Computed values

With r2SCAN, we obtain for As1 Lu1 N1 Sc1 (space group P2$_{1}$/m) (superlattice period 2 + 2) a mean Sc–neighbor distance (3 nearest neighbors) of 2.402 Å and a mean Lu–neighbor distance (3 nearest neighbors) of 2.415 Å.